Calculated properties

| crystal | space group | theory | result |
|---|---|---|---|
| trigonal CdHg<sub>2</sub>SeTe<sub>2</sub> | P3m1 | PBE0 | cell volume (6 atoms) 199.4 Å³ |
| trigonal CaTe<sub>3</sub> | P3<sub>1</sub>21 | r2SCAN | cell volume 406.4 Å³; number of formula units Z 3 |
| fcc Li | - | LDA | cell volume (4 atoms) 74.73 Å³; volume per atom 18.68 Å³ |
| rhombohedral LuO<sub>6</sub>Y<sub>3</sub> | R-3 | PBE | cell volume (hexagonal axes) 897.6 Å³; number of formula units Z 6 |
| orthorhombic Ge<sub>9</sub>Ir<sub>2</sub>V<sub>2</sub> | Imm2 | r2SCAN | cell volume (156 atoms) 3115 Å³; volume per atom 19.97 Å³ |
| orthorhombic GeSi<sub>6</sub>Sn | Pmm2 | r2SCAN | cell volume 176.4 Å³; number of formula units Z 1 |
| cubic Ag<sub>3</sub>Cu | Pm-3m | rev-vdW-DF2 | cell volume 63.55 Å³; number of formula units Z 1 |
| Nb4CoSi | P4/mcc | r2SCAN | cell volume 191.2 Å³; number of formula units Z 2 |
| orthorhombic CdO<sub>3</sub>Zn<sub>2</sub> | Cmc2<sub>1</sub> | r2SCAN+rVV10 | cell volume (24 atoms) 311.3 Å³; volume per atom 12.97 Å³ |
| Nb4Ru5Ni | C2/m | r2SCAN | cell volume 302.5 Å³; number of formula units Z 2 |
| BC8 Ge | - | PBEsol | cell volume 334.1 Å³; number of atoms in the cell 16; volume per atom 20.88 Å³ |
| tetragonal Al<sub>4</sub>CeIrSi<sub>2</sub> | P4/mmm | r2SCAN | cell volume 143.8 Å³; number of formula units Z 1 |
| A15 GaMo<sub>3</sub> | - | r2SCAN | cell volume 120.5 Å³; number of atoms in the cell 8 |
| full-Heusler AlRu<sub>2</sub>Ti | - | PBEsol | cell volume (16 atoms) 218.6 Å³ |
| hexagonal CY<sub>2</sub>Zn | P6<sub>3</sub>/mmc | PBEsol | cell volume 161.9 Å³; number of atoms in the cell 8; volume per atom 20.24 Å³ |
| B2 GaRh | Pm-3m | r2SCAN | cell volume (Z = 1) 27.12 Å³ |
| tetragonal AlCo<sub>4</sub>Fe<sub>2</sub>Ga | P4/nmm | SevenNet-l3i5 (machine-learned potential) | cell volume (16 atoms) 187.1 Å³ |
| Lu2SbTe | Fd-3m | PBEsol | cell volume (64 atoms) 1719 Å³; volume per atom 26.85 Å³ |
| hexagonal PtZn | P6<sub>3</sub>/mmc | PBEsol | cell volume 66.09 Å³; number of atoms in the cell 4 |
| tetragonal Al<sub>2</sub>Ru<sub>5</sub>Ta<sub>2</sub>Ti | P4/mmm | MACE-MPA-0 (machine-learned potential) | cell volume 147.4 Å³; number of formula units Z 1 |
| tetragonal K<sub>2</sub>NpO<sub>4</sub> | I4/mmm | r2SCAN+U | cell volume (Z = 2) 243.9 Å³; volume per atom 17.42 Å³ |
| monoclinic Mn<sub>4</sub>Ni<sub>2</sub>O<sub>12</sub>Zn<sub>3</sub> | C2/c | r2SCAN+U | cell volume 869.4 Å³; number of atoms in the cell 84; volume per atom 10.35 Å³ |
| orthorhombic C<sub>4</sub>Sc<sub>3</sub>Zn | Immm | r2SCAN | cell volume 186.9 Å³; number of formula units Z 2; volume per atom 11.68 Å³ |
| orthorhombic Ag<sub>3</sub>Bi | Pmm2 | PBEsol | cell volume (4 atoms) 79.83 Å³ |
| ZnCd3S4 | P-43m | PET-OMAD-S (machine-learned potential) | cell volume 186.0 Å³; number of atoms in the cell 8 |
| tetragonal BMo | I4<sub>1</sub>/amd | SCAN+rVV10 | cell volume 163.7 Å³; number of formula units Z 8 |
| tetragonal OsSiTa<sub>2</sub> | P4<sub>2</sub>/n | r2SCAN | cell volume 503.0 Å³; number of atoms in the cell 32 |
| Pb2SnMgSe4 | Pm | PBEsol | cell volume (Z = 1) 241.6 Å³ |
| rhombohedral CoHfNiSi<sub>3</sub> | R3m | r2SCAN | cell volume (hexagonal axes) 258.8 Å³; number of atoms in the cell 18 |
| cubic Cr<sub>6</sub>IrRh | Pm-3 | PBEsol | cell volume (8 atoms) 96.25 Å³ |
| trigonal CdSeSn<sub>2</sub>Te<sub>2</sub> | P3m1 | r2SCAN | cell volume (6 atoms) 175.9 Å³ |
| monoclinic Te<sub>4</sub>Zr | P2<sub>1</sub>/m | optB86b-vdW | cell volume (10 atoms) 328.8 Å³ |